Simulation summary

Crystal, Space group, Functional, Result
Ba3NiRu2Ir3Sb2As4, P1, DFT-PBEsol, conventional cell volume (Z = 1) 326.2 Å³; volume per atom 21.75 Å³
Ti2In intermetallic, P6_3/mmc, MS2, conventional cell volume (6 atoms) 108.8 Å³
palladium zirconium antimonide PdZrSb2, P4/nmm, PET-OMAD-S (machine-learned potential), conventional cell volume (Z = 2) 164.0 Å³
tantalum vanadium carbide TaVC2, P6_3/mmc, DFT-r2SCAN, conventional cell volume 80.40 Å³; number of atoms in the cell 8
ZrSi4C5, P3m1, PET-MAD-S 1.6 (machine-learned potential), conventional cell volume (Z = 1) 115.0 Å³; volume per atom 11.50 Å³
MgLa2Hg3 intermetallic, P4/mmm, r²SCAN+D3(BJ), conventional cell volume 152.5 Å³; number of formula units Z 1
GaAlAsSb, R3m, DFT-PBEsol, conventional cell volume (hexagonal axes) 314.3 Å³; number of formula units Z 3
LuFeC, P42/mmc, DFT-PBEsol, conventional cell volume 83.40 Å³; number of atoms in the cell 6; volume per atom 13.90 Å³
La4Ga3Ge, Pmm2, DFT-r2SCAN, conventional cell volume (8 atoms) 222.8 Å³
thorium iridium silicide ThIrSi2, Cmcm, DFT-r2SCAN, conventional cell volume (16 atoms) 300.5 Å³; volume per atom 18.78 Å³
L12 AuCu3, Pm-3m, DFT-r2SCAN, conventional cell volume (Z = 1) 52.04 Å³
magnesium gallium hafnium oxide MgGa2HfO6, R3, MACE-MPA-0 (machine-learned potential), "conventional cell volume (hexagonal axes, Z = 3) 325.2 Å³"
yttrium indium selenide YInSe3, R3m, rev-vdW-DF2, "conventional cell volume (hexagonal axes, 15 atoms) 431.1 Å³"
zirconium tantalum silicide ZrTaSi4, Pmma, DFT (LDA), conventional cell volume 183.3 Å³; number of atoms in the cell 12; volume per atom 15.28 Å³
titanium hafnium silicide TiHfSi2, Pmmm, DFT-PBEsol, conventional cell volume 62.28 Å³; number of formula units Z 1
antiperovskite Co3ZnC, -, DFT-PBEsol, conventional cell volume (5 atoms) 50.49 Å³